Simulation summary

MS1 run on HfGaS2 [R-3m, No. 166] finished: volume = 24 Å³ per atom
r²SCAN+rVV10 run on Ag2Zn(CO3)2 [R-3] finished: volume = 11 Å³ per atom
r²SCAN+rVV10 run on Ga2AlAsTe3 [Cm, No. 8] finished: volume = 28 Å³ per atom
DFT-PBEsol run on Co2HfGe2 [I4/mmm, No. 139] finished: volume = 14 Å³ per atom